Simulation summary

When intermetallic Ta2ZnGa2Al3 (P-4m2) is calculated with r2SCAN, the unit-cell volume (8 atoms) is 123.4 Å³.

We ran r2SCAN on the lithium lanthanum tantalum oxide LiLa2TaO6 (R-3) and found that its volume of the unit cell (hexagonal axes, Z = 3) is 380.1 Å³.

We ran PBEsol on TlS3Cl (R3m) and found that its cell volume (hexagonal axes) is 412.9 Å³ and its number of atoms in the cell is 15.

We ran optB86b-vdW on the lanthanum tantalum nitride La3Ta2N6 (I4/mmm) and found that its conventional cell volume is 331.8 Å³ and its number of atoms in the cell is 22.

When TaSTe (F-43m) is calculated with SevenNet-0 (machine-learned potential), the cell volume (48 atoms) is 1191 Å³ and the volume per atom is 24.81 Å³.

We ran r2SCAN on BiScO4 (Cmmm) and found that its cell volume (12 atoms) is 154.6 Å³.

When intermetallic Cs4Ba3SrBi4 (I-42m) is calculated with HSE06, the unit cell volume (24 atoms) is 1313 Å³ and the volume per atom is 54.70 Å³.

We ran EAM (force field) on intermetallic WPt (P4/mmm) and found that its unit cell volume is 33.27 Å³ and its number of formula units Z is 1.

When intermetallic Ta2Ag (Cmmm) is calculated with PET-MAD-S 1.6 (machine-learned potential), the unit cell volume (Z = 4) is 210.8 Å³ and the volume per atom is 17.57 Å³.

When the barium titanium sulfide Ba3Ti2S7 (I4/mmm) is calculated with optB88-vdW, the cell volume V (24 atoms) is 591.5 Å³.

When BeSiP2 (Pmn21) is calculated with HSE06, the cell volume V is 132.6 Å³, the number of formula units Z is 2 and the volume per atom is 16.58 Å³.

We ran PET-MAD-S 1.6 (machine-learned potential) on CaZn2 (Fd-3m) and found that its volume of the unit cell is 473.6 Å³ and its number of formula units Z is 8.

When the barium samarium zinc oxide BaSm2ZnO5 (Pnma) is calculated with PBE, the volume of the unit cell (Z = 4) is 538.2 Å³ and the volume per atom is 14.95 Å³.

When intermetallic Nb3In (Pm-3n) is calculated with PBE, the cell volume V is 150.2 Å³, the number of atoms in the cell is 8 and the volume per atom is 18.78 Å³.

When barium silicide (P6/mmm) is calculated with r2SCAN, the conventional cell volume is 75.45 Å³ and the number of atoms in the cell is 3.

We ran r2SCAN on Cs2SiO2F2 (Pnma) and found that its conventional cell volume is 597.5 Å³, its number of atoms in the cell is 28 and its volume per atom is 21.34 Å³.

We ran r2SCAN on infinite-layer CuSrO2 and found that its volume of the conventional unit cell (4 atoms) is 52.64 Å³.

We ran HSEsol on intermetallic Ti4NiAg (P4/mmm) and found that its unit cell volume (6 atoms) is 91.91 Å³.

We ran SevenNet-0 (machine-learned potential) on TiVCN (R3m) and found that its unit cell volume (hexagonal axes, 12 atoms) is 112.9 Å³ and its volume per atom is 9.407 Å³.

We ran PBEsol on intermetallic CaMg5Cu2 (Immm) and found that its conventional cell volume is 339.2 Å³ and its number of atoms in the cell is 16.

We ran rev-vdW-DF2 on TiPtO4 (Cmmm) and found that its conventional cell volume (Z = 2) is 129.9 Å³.

When intermetallic PrAuIn (P-62m) is calculated with r2SCAN, the conventional cell volume (9 atoms) is 222.8 Å³.

We ran r2SCAN+U on CaCr3O(PO4)3 (P21/m) and found that its unit cell volume is 467.2 Å³ and its number of atoms in the cell is 40.

We ran r2SCAN+rVV10 on the yttrium gallium nitride Y3GaN (Pm-3m) and found that its cell volume (Z = 1) is 105.3 Å³.

We ran SCAN on ZrScNO2 (Imma) and found that its volume of the conventional unit cell (Z = 4) is 247.7 Å³.

We ran r2SCAN on Fe4CoSiB2 (I4/mcm) and found that its unit-cell volume (32 atoms) is 310.4 Å³.

When MgSeO3 (Pnma) is calculated with PBE, the conventional cell volume (Z = 4) is 236.4 Å³.

We ran PBE on NaSrIn3P4 (P-43m) and found that its volume of the unit cell is 253.9 Å³ and its number of atoms in the cell is 9.

We ran r2SCAN on WTiCAs (P-6m2) and found that its unit-cell volume is 105.4 Å³, its number of formula units Z is 2 and its volume per atom is 13.18 Å³.

When Y6GaB2Pb (P4/mmm) is calculated with LDA, the unit cell volume is 234.8 Å³ and the number of atoms in the cell is 10.

When Au2CdGeS4 (I-42m) is calculated with vdW-DF3-opt2, the volume of the conventional unit cell (16 atoms) is 364.2 Å³.

We ran PBEsol on intermetallic Ba2AgCu (R3m) and found that its unit cell volume (hexagonal axes, 12 atoms) is 438.2 Å³.